Calculated properties

Task: estimate the r²SCAN result for Hf3ZrZn2 in P4/mmm.
Answer: N(EF) with SOC 0.70 per eV per atom and spin-orbit-corrected cohesive energy E_coh 4.58 eV/atom

Task: estimate the r²SCAN with HSE06 band edges result for crystalline NbW on amorphous HfO2 with 4.5 O/nm² between them (remark: a learned potential made the glass; doubtful).
Answer: Schottky barrier height for holes 3.783 eV

Q: What does r²SCAN give for BaNb2As2 in I4/mmm?
A: The interband ε2 at 3 eV is 12 and the interband ε2 at 5 eV is 8.8.

Q: What does r²SCAN+rVV10 with HSE06 band edges give for a Te-on-Ga antisite in chalcopyrite CuGaTe2?
A: The unpaired electron number in the q = +1 state is 0.00, the unpaired electron number in the q = 0 state is 1, the unpaired electron number in the q = -1 state is 0.00, the unpaired electron number in the q = -2 state is 1 and the unpaired electron number in the q = -3 state is 0.00.

Q: What does r²SCAN give for NbVFe2 in P4/mmm?
A: The average Bader charge of Nb is 0.68 e, the average Bader charge of V is 0.80 e and the average Bader charge of Fe is -0.74 e.

Task: estimate the GGA-PBEsol result for the (100) facet of CuGe2As3 in Cc.
Answer: E_surf 0.73 J/m^2

Q: What does r²SCAN+U+rVV10 give for RbMnSn2Cl8 in P-1?
A: The calculated band gap is 0.70 eV.

Task: estimate the r²SCAN+rVV10 result for P21/m ZrTe3(001) on Fm-3m TaN(100).
Answer: work of separation W_sep 1.24 J/m^2, closest atomic contact across the interface 2.95 Å and contact potential difference V_CPD 1.94 eV